Simulation summary

Rh5Ac7 (Cmcm), (0 4 1) surface; r2SCAN; γ_surf 0.64 J/m²
VAlO3 (R-3), (0001) surface; r2SCAN; γ_surf 1.88 J/m²
germanium monoarsenide (GeAs) (Pbam), (1 0 0) surface; r2SCAN; γ_surf 0.38 J/m²
BaGeS3 (P21/c), (0 0 1) surface, top layer BaS, then S; r²SCAN+rVV10; γ_surf 0.56 J/m²
NiCoSi (Pnma), (0 0 1) surface, thickness t = 10.5 Å; MACE-MPA-0 (machine-learned potential); γ_surf 2.29 J/m²
titanium (Ti) (P4132), (2 1 0) surface; r2SCAN (remark: perhaps lowered by a distortion); γ_surf 1.94 J/m² [measured: Ti (P63/mmc): mean surface energy = 1.7 J/m²]
ordered V3Ge0.5Si0.5 (Pm-3), (3 2 1) surface; r2SCAN; γ_surf 2.64 J/m²
GaAgCs2Br4Cl2 (I4/mmm), (2 1 1) surface; r²SCAN+rVV10; γ_surf 0.25 J/m²
ZnPd2Ni (Fm-3m), (1 0 2) surface; r2SCAN; γ_surf 1.70 J/m²
Fe6Ca5O14 (Cm), (1 1 -1) surface; r2SCAN (remark: may be polar); γ_surf 1.14 J/m²
zirconium(II) oxide (ZrO) (C2/m), (1 0 1) surface; r2SCAN; γ_surf 1.28 J/m²
Cr2Nb2C3 (C2/m), (0 0 1) surface; r2SCAN; γ_surf 2.10 J/m²
Al3Y9O2 (P-3m1), (0001) surface, top layer Y3Al, then O; r2SCAN; γ_surf 1.07 J/m²
marcasite ruthenium diphosphide, (1 0 1) surface; r2SCAN; γ_surf 1.63 J/m²
Sm2CrNiSi4 (Pmmn), (016) surface; r2SCAN; γ_surf 1.47 J/m²
Ni2AlO2(BO3) (Pbam), (001) surface; r²SCAN+U; γ_surf 1.35 J/m²
Ti4N3 (P2/c), (1 2 1) surface; r2SCAN; γ_surf 1.75 J/m²
SnCu2Mg (P63/mmc), (20-23) surface; r2SCAN; γ_surf 0.83 J/m²
Ni2ZrY (Amm2), (0 1 5) surface, spin polarization neglected; PBEsol; γ_surf 1.62 J/m²
Ni2SrSi2 (Cmcm), (1 1 2) surface, top layer Si, then Sr; r2SCAN; γ_surf 1.16 J/m²
CaPbMgTe3 (C2/m), (111) surface; r2SCAN; γ_surf 0.35 J/m²
PbBiVO5 (C2/m), (11-1) surface, ending in Pb over O; r2SCAN; γ_surf 0.36 J/m²
Ge3Te2Se (P-3m1), (10-11) surface; r²SCAN+rVV10 (remark: perhaps lowered by a distortion); γ_surf 0.37 J/m²
barium metasilicate (BaSiO3) (Pnma), (0 0 1) surface; r2SCAN; γ_surf 0.74 J/m²